Task: estimate the HSEsol result for MnP-type molybdenum monoarsenide.
Answer: average volume per atom 15.6 Å^3/atom

Q: What does r2SCAN+D3(BJ) give for cubic Ne (neon) [Fm-3m, cubic] (remark: doubtful: two programs disagree under rVV10)?
A: The average volume per atom is 17.3 Å^3/atom.

Q: What does PET-OMat-S (machine-learned potential) give for tetragonal Cu2NiMo [P4mm, tetragonal]?
A: The average volume per atom is 12.5 Å^3/atom.

Q: What does r²SCAN give for tetragonal PbPd5Si [P4/mmm, tetragonal]?
A: The average volume per atom is 16.2 Å^3/atom.

Q: What does r²SCAN give for trigonal Pd5NiBa3 [P-3m1, trigonal]?
A: The average volume per atom is 20.9 Å^3/atom.

Task: estimate the r2SCAN+rVV10 result for Rb2CoPt2Se4 [C2/m].
Answer: average volume per atom 26.2 Å^3/atom

Q: What does HSE give for orthorhombic Li2MgGeO4 (lithium magnesium germanate) [Pmn21, orthorhombic]?
A: The average volume per atom is 10.8 Å^3/atom.

Task: estimate the r2SCAN+U result for monoclinic Mn2VO7P [Cm, monoclinic].
Answer: average volume per atom 12.1 Å^3/atom